DFT results

We ran DFT-r2SCAN on V5MoAl2 [I4/mmm] and found that its principal EFG component V_zz at the Mo site is 5.54 ×10²¹ V/m², its η_Q(Mo) is 0.00, its Mo NQCC (absolute value) is 2.94 MHz, its highest NQR transition frequency for Mo is 0.883 MHz, its principal EFG component V_zz at the Al site is -1.39 ×10²¹ V/m² and its η_Q(Al) is 0.00.